DFT results

- Sn3Ti12GeO32 [C2]: r2SCANh unit cell volume 995.5 Å³, number of formula units Z 2, volume per atom 10.37 Å³
- PuSi2 [I41/amd]: PBEsol (remark: not the ground state) unit cell volume (12 atoms) 217.0 Å³
- Ni2Fe3La [P6/mmm]: r2SCAN unit cell volume (Z = 1) 91.62 Å³
- Mg4SiGe3N8 [P1]: r2SCAN unit cell volume 183.1 Å³, number of formula units Z 1
- tetragonal LaOF [P4/nmm]: SevenNet-0 (machine-learned potential) unit cell volume (Z = 2) 98.19 Å³, volume per atom 16.37 Å³
- CaH2GeO4 [I-42d]: MACE-MPA-0 (machine-learned potential) unit cell volume (32 atoms) 340.8 Å³
- Tc2Al [I4/mmm]: PET-OMat-S (machine-learned potential) unit cell volume 84.89 Å³, number of atoms in the cell 6
- Ta2LiKO6 [Pmm2]: SevenNet-0+D3(BJ) (machine-learned potential) unit cell volume 127.1 Å³, number of formula units Z 1, volume per atom 12.71 Å³
- Y2Rh4AlGa3 [Amm2]: HSEsol unit cell volume 344.3 Å³, number of formula units Z 2
- Zn3TeN4 [Pmn21]: PBEsol unit cell volume (Z = 2) 200.4 Å³
- LuTeF [R-3m]: PBEsol unit cell volume (hexagonal axes, Z = 6) 405.9 Å³, volume per atom 22.55 Å³
- AuRbCsCl [R3m]: PET-MAD-S 1.6 (machine-learned potential) unit cell volume (hexagonal axes, Z = 3) 498.0 Å³
- Be4NbY2S [R3m]: r2SCAN unit cell volume (hexagonal axes) 383.5 Å³, number of atoms in the cell 24, volume per atom 15.98 Å³
- ordered In0.5Al0.5P0.5As0.5 [R3m]: HSE06 unit cell volume (hexagonal axes, 24 atoms) 582.9 Å³, volume per atom 24.29 Å³
- Al2Mn3Si4 [I4/mmm]: r2SCAN unit cell volume (Z = 2) 211.7 Å³
- Ag2K2F9 [C2/m]: r2SCAN+rVV10 unit cell volume (Z = 2) 393.4 Å³, volume per atom 15.13 Å³
- TiTaSiC3 [P3m1]: PBEsol unit cell volume (6 atoms) 74.46 Å³
- CsSiS3 [P-1]: PBEsol unit cell volume (Z = 2) 273.9 Å³
- Ru2TiP2 [I4/mmm]: PET-MAD-S 1.6 (machine-learned potential) unit cell volume (Z = 2) 141.1 Å³
- Pb2Tl2KRb [P4mm]: r2SCAN unit cell volume 226.6 Å³, number of formula units Z 1
- NaAlSi [P4/nmm]: PET-MAD-S 1.6 (machine-learned potential) unit cell volume (Z = 2) 123.7 Å³
- ScAgSe2 [P42/m]: SevenNet-0 (machine-learned potential) unit cell volume (8 atoms) 266.3 Å³
- USr2Na3S6 [C2/m]: r2SCAN+rVV10 unit cell volume 582.2 Å³, number of atoms in the cell 24, volume per atom 24.26 Å³
- PtCo2Fe9 [P4/mmm]: r2SCAN unit cell volume 144.0 Å³, number of atoms in the cell 12